DFT results

tetragonal PtZnTeO6 (P42nm) / r2SCAN / lattice vibrational free energy at 50 K 72 meV per atom / lattice vibrational free energy at 100 K 71 meV per atom / lattice vibrational free energy at 200 K 63 meV per atom / lattice vibrational free energy at 298 K 49 meV per atom / lattice vibrational free energy at 600 K -31 meV per atom / lattice vibrational free energy at 1000 K -192 meV per atom
orthorhombic YSBr (Pmmn) / HSE06 / theoretical energy band gap of an isolated layer 4.02 eV
rhombohedral Ni3CoMgO8 (R-3m) / CHGNet 0.3.0 (machine-learned potential) / volume 10.7 Å³/atom
monoclinic InSb2Se (C2/m) / r2SCAN+rVV10 / C11 29.6 GPa / C12 5.0 GPa / C13 11.6 GPa / C22 72.4 GPa / C23 21.3 GPa / C33 34.7 GPa
YMoO3 (Pnma) / r2SCAN+U, with HSE06's ε∞ / top of the phonon spectrum at Γ with the LO–TO correction applied 688 cm-1 / birefringence Δn at zero frequency 0.9
hexagonal Au7Cu2 (P-62m) / r2SCAN / average Bader volume of Cu 11.8 Å^3 / average Bader volume of Au 17.7 Å^3
I-42d MgGeAs2 (110) covered by I-42d AgInS2 (110) / r2SCAN+rVV10 (remark: not checked against measurements) / valence band offset ΔE_v (positive if lower in MgGeAs2) -0.40 eV / conduction band offset ΔE_c (positive if lower in MgGeAs2) -0.83 eV
tetragonal MoWV (I4mm) / r2SCAN / CIELAB lightness 80 / CIELAB red-green coordinate a* 2 / b* value -2 / C*_ab 3
triclinic Mn6O5F7 (P1) / r2SCAN+U / shear modulus of elasticity 42.6 GPa / elastic modulus 110 GPa / Poisson's ratio (μ) 0.29 / mass density 4.35 g cm⁻³ / bulk modulus (K) 61.8 GPa / universal anisotropic index 3.5
Ca5NbN5 (Cm) / r2SCAN / C11 149 GPa / C12 61.3 GPa / C13 58.8 GPa / C22 161 GPa / C23 58.0 GPa / C33 174 GPa
La5Ag2C2 (Pbam) / r2SCAN / 5d-projected local density of states at the Fermi level per eV per lanthanum atom 0.88 / 4f-projected local density of states at the Fermi level per eV per lanthanum atom 0.098 / 4d-projected local density of states at the Fermi level per eV per silver atom 0.043 / 2p-projected local density of states at the Fermi level per eV per carbon atom 0.28
tetragonal IrCaNaH6 (P4/nmm) / HSE06 / theoretical lowest direct band-gap energy E_dir 4.798 eV
triclinic Ti4KCl11 (P1) / r2SCAN+U / energy above the convex hull 0.0 meV per atom / mass density 2.51 g cm⁻³
triclinic TlScLi2S2Se2 (P1), -0.75% uniaxial strain along [010] / GW (G0W0 from r2SCAN) / theoretical energy band gap 3.05 eV
tetragonal Ru2Co3 (P4/mmm) / PBEsol+DMFT / theoretical energy band gap 0.00 eV
Mn2Si4O11 (P-1) / r2SCAN+U shifted to the HSE06 gap / refractive index at 589 nm for light polarized at 24° to b 1.65 / real part of the refractive index at 589 nm with the electric field 45° off the a axis 1.81 / refractive index (589 nm, 10° from c) 1.87